r²SCAN+rVV10 predicts that iron(III) bromide (FeBr3) (R-3c, No. 167) has a ρ of 4.89 g/cm³, an E_compound − E_competing phases of 63 meV per atom and a cohesive energy of 2.96 eV per atom. Measurements on FeBr3 (R-3) find a cohesive energy of 2.64 eV per atom (heats of formation). Measurements on FeBr3 (hexagonal, R-3) find a density of 4.5 g/cm³. r²SCAN predicts that Ba2Pd3Tl (R-3m, No. 166) has a net magnetization of 0.00 μB per atom. r²SCAN gives Au2GaInMg2 (P-4m2, No. 115) a ΔHf of -0.44 eV per atom. r²SCAN+rVV10 gives NaVF6 (R-3) a ΔHf of -3.02 eV per atom.